DFT results

Ba2 Lu2 O5 (space group Pbam, no. 55) by r²SCAN, without spin-orbit coupling, over all directions → CBM effective mass 0.93 m0
I41md TaAs(001)/Pm-3n V3Si(100) by r²SCAN+rVV10 → shortest interfacial contact distance 2.56 Å
I-42d ZnSnAs2(101)/I-42d CuInSe2(101) interface, fit 2 by r²SCAN+rVV10 with HSE06 band edges (remark: this method missed its lab check) → valence-band offset (ZnSnAs2 minus CuInSe2) 0.45 eV, conduction-band offset (ZnSnAs2 minus CuInSe2) 0.35 eV
N1 Tc8 (space group P-3m1, no. 164) by r²SCAN → mean Bader effective charge Q_B of Tc 0.17 e, mean Bader effective charge Q_B of N -1.33 e
As1 Ge1 Se1 (space group P-3m1, no. 164) by r²SCAN+rVV10 → formation energy from the elements -0.15 eV/atom
Bi1 Nb1 Ti1 (space group P4/nmm, no. 129) by WC (remark: doubtful: the average over energy may be far from the value at the Fermi level itself, and can even change the other way) → near-Fermi-level density of states (DOS, window half-width ≈ 0.4 eV) 0.733 states/eV per atom
ZrAs (space group Fm-3m), (100) surface by r²SCAN → workfunction 3.75 eV
Na2PaTiS4 (space group P2/m) by r²SCAN → normalized first moment of the occupied S 3p projected density of states about E_F -4.15 eV
Ag1 Ga1 In2 Sn1 (space group P4/nmm, no. 129) by r²SCAN → optical reflectivity R at 450 nm 86 %, optical reflectivity R at 550 nm 84 %, optical reflectivity R at 633 nm 87 %, optical reflectivity R at 650 nm 87 %
C13H15N3O2 (space group P-1) by r²SCAN+rVV10 → electron effective mass along an axis tilted 11 degrees from [1−11] 16 m0, electron effective mass along an axis tilted 9 degrees from [011] 43 m0
TbZrSb (space group I4/mmm), (001) surface, ending in Tb over Sb by r²SCAN+rVV10 → γ_surf 1.06 J m-2
Ca2 Cr1 Nb1 O6 (space group P21/c, no. 14) by r²SCAN+U → √⟨u_a²⟩ of Nb at 298 K 0.054 Å, RMS atomic displacement (Nb, b axis, 298 K) 0.053 Å, 298 K rms displacement ⟨u_c²⟩^(1/2) of niobium atoms 0.053 Å, √⟨u_a²⟩ of O at 298 K 0.075 Å, RMS atomic displacement (O, b axis, 298 K) 0.076 Å, 298 K rms displacement ⟨u_c²⟩^(1/2) of oxygen atoms 0.076 Å
CuPt3O8 (space group R-3m), at 600 K by r²SCAN+rVV10 → wavenumber below which modes carry 50% of the heat in a polycrystal with 100 nm grains 87 cm⁻¹, wavenumber below which modes carry 90% of the heat in a polycrystal with 100 nm grains 226 cm⁻¹
B1 O5 Si1 Y1 (space group P31, no. 144), at 600 K by r²SCAN → lattice thermal conductivity (k_L) 2.4 W/m-K, lattice thermal conductivity κ_l in the absence of isotopic disorder 2.4 W/m-K, lattice thermal conductivity at a grain size of 100 nm 2.2 W/m-K, phononic thermal diffusivity 0.72 mm²/s, C_V/V 3.35 MJ/(m³ K), heat-capacity-weighted anharmonic linewidth (% of frequency) 3.6
CaCuAl3 (space group Pnma) by r²SCAN → absorption cross section per particle volume (C_abs/V) for a small sphere immersed in water, 400 to 700 nm 9.9 μm²/μm³, absorption cross section per particle volume (C_abs/V) for a small sphere immersed in water, 700 to 1350 nm 4.4 μm²/μm³
Li1 Na1 S1 (space group P4/nmm, no. 129) by r²SCAN → mean Na on-site force constant 35 N/m, mean Li on-site force constant 58 N/m, mean S on-site force constant 83 N/m